Task: estimate the HSEsol result for Rh3Pt6ZnCd2 [C2/m, no. 12].
Answer: atomic volume 15 Å³/atom

Q: What does HSE06 hybrid DFT give for a two-dimensional crystal of MoSeTe [P63mc, no. 186] (2-layer) (remark: doubtful)?
A: The surface electron affinity χ is 4.8 eV.